First-principles data

Compound; Symmetry; Functional; Theoretical lowest unoccupied minus highest occupied band energy on the Brillouin-zone sampling grid (can exceed the band gap, 0 if smaller than 0.1 eV) [eV]
F₇FeGaLi₂; Imma, No. 74; PBE+U; 3.02